crystal; space group; theory; ratio of the second-greatest to the greatest of the three principal plasma energies; share of sunlight that a flat surface absorbs [%]; transmittance of daylight through a film 10 nm thick [%]; plasmonic quality −ε1/ε2 at 633 nm; reflectance at 633 nm [%]; contrast of the reflectance between polarisations at 633 nm [points]
GaAl6; Pbcm; r2SCAN meta-GGA; 0.88; 10; 8; 2.21; 90; 4
Zr2HfC2; C2/c, monoclinic; r2SCAN meta-GGA; 0.95; 52; 33; 0.00; 47; 15